Simulation summary

crystal	symmetry	functional	energy above hull [meV/atom]	cohesive energy [eV/atom]	states at Fermi level [per eV per atom]	unenhanced Sommerfeld coefficient [mJ/(mol K²)]	density [g/cm³]	formation energy with spin-orbit coupling [eV/atom]
tetragonal Au6 Si2 Y1	P4/mmm	DFT-r2SCAN	10	4.14	0.31	6.66	13.57	-0.370